We ran r²SCAN shifted to the HSE06 gap on K3BaCu7S6 [C2/m] and found that its refractive index n for 589 nm light polarised normal to (001) is 2.54, its refractive index at 589 nm for light polarized along b is 2.88 and its refractive index for 589 nm light polarised parallel to the a-axis is 2.96.

We ran r²SCAN+U shifted to the HSE06 gap on Ba2CoO6Sb [I4/mmm] and found that its real part of the refractive index at 589 nm with the electric field perpendicular to c is 2.18 and its index of refraction for c-polarized light (589 nm) is 2.54.

When C10H8N2O3S [P-1] is calculated with r²SCAN+rVV10 shifted to the HSE06 gap, the refractive index at 589 nm for light polarized at 22° to b is 1.58, the refractive index at 589 nm for light polarized at 13° to a is 1.93 and the n at 589 nm along the indicatrix axis 14° from the crystallographic c axis is 2.22.

We ran r²SCAN shifted to the HSE06 gap on As3Bi2K3O12 [C2/c] and found that its n at 589 nm along the indicatrix axis 43° from the crystallographic c axis is 1.88, its refractive index at 589 nm for light polarized along b is 1.90 and its refractive index at 589 nm for light polarized at 18° to a is 1.90.

When FFeLiNaO4P [Pnma] is calculated with r²SCAN+U shifted to the HSE06 gap, the refractive index for 589 nm light polarised parallel to the a-axis is 1.63, the refractive index at 589 nm for light polarized along b is 1.62 and the index of refraction for c-polarized light (589 nm) is 1.63.

We ran r²SCAN+U+rVV10 shifted to the HSE06 gap on Br6CsErV [P312] and found that its real part of the refractive index at 589 nm with the electric field perpendicular to c is 1.77 and its index of refraction for c-polarized light (589 nm) is 1.75.

When LiRaS3Y [Cmcm] is calculated with r²SCAN shifted to the HSE06 gap, the refractive index for 589 nm light polarised parallel to the a-axis is 2.36, the refractive index at 589 nm for light polarized along b is 2.30 and the index of refraction for c-polarized light (589 nm) is 2.32.

When Cs2MnO4Sn [I-4] is calculated with r²SCAN+U shifted to the HSE06 gap, the real part of the refractive index at 589 nm with the electric field perpendicular to c is 1.90 and the index of refraction for c-polarized light (589 nm) is 1.88.

When C5H5NO2 [P212121] is calculated with r²SCAN+rVV10 shifted to the HSE06 gap, the refractive index for 589 nm light polarised parallel to the a-axis is 1.75, the refractive index at 589 nm for light polarized along b is 1.94 and the index of refraction for c-polarized light (589 nm) is 1.66.

We ran r²SCAN+rVV10 shifted to the HSE06 gap on K3MnS8Y3 [R-3m] and found that its real part of the refractive index at 589 nm with the electric field perpendicular to c is 2.34 and its index of refraction for c-polarized light (589 nm) is 2.33.

We ran r²SCAN shifted to the HSE06 gap on F7KPdZr [Pnna] and found that its refractive index for 589 nm light polarised parallel to the a-axis is 1.63, its refractive index at 589 nm for light polarized along b is 1.56 and its index of refraction for c-polarized light (589 nm) is 1.56.

We ran r²SCAN+rVV10 shifted to the HSE06 gap on GaInLa2Se5 [Cmc21] and found that its refractive index for 589 nm light polarised parallel to the a-axis is 3.36, its refractive index at 589 nm for light polarized along b is 3.17 and its index of refraction for c-polarized light (589 nm) is 3.18.

We ran r²SCAN shifted to the HSE06 gap on Nb2O9Sr4 [P63/m] and found that its real part of the refractive index at 589 nm with the electric field perpendicular to c is 1.97 and its index of refraction for c-polarized light (589 nm) is 1.87.

We ran r²SCAN+U shifted to the HSE06 gap on HoMnO6Te [C2/c] and found that its n at 589 nm along the indicatrix axis 29° from the crystallographic c axis is 1.88, its refractive index at 589 nm for light polarized at 30° to a is 1.99 and its refractive index at 589 nm for light polarized along b is 2.06.

When PuRb3Sc2Se6 [C2/m] is calculated with r²SCAN+rVV10 shifted to the HSE06 gap, the refractive index (589 nm, nearly ⊥ ab plane) is 2.21, the refractive index at 589 nm for light polarized at 3° to a is 2.43 and the refractive index at 589 nm for light polarized along b is 2.44.

When CeCl6Tl2 [P21/c] is calculated with r²SCAN+rVV10 shifted to the HSE06 gap, the refractive index at 589 nm for light polarized at 16° to a is 2.06, the refractive index at 589 nm for light polarized along b is 2.06 and the n at 589 nm along the indicatrix axis 51° from the crystallographic c axis is 2.07.